DFT results

Q: What does AMSET without the carriers' screening of phonons (r²SCAN's bands fitted to HSE06's, with spin-orbit coupling) give for TlBiTe2 (space group #160) (temperature: 300, bands: hse06, carriers: holes, doping: 19)?
A: The μ_h (AMSET, 300 K) is 696 cm²/(V s), the hole mobility μ_h at 300 K along the second-highest-mobility axis (AMSET) is 915 cm²/(V s), the Fröhlich scattering fraction for holes in the impurity-free crystal at 300 K is 96 %, the inverse hole lifetime due to polar phonons in the impurity-free crystal at 300 K is 24.6 per ps, the μ_h (p = 10¹⁹ cm⁻³, 300 K, AMSET) is 151 cm²/(V s) and the electrical conductivity σ computed with AMSET for 10¹⁹ cm⁻³ hole doping at 300 K is 242 S/cm.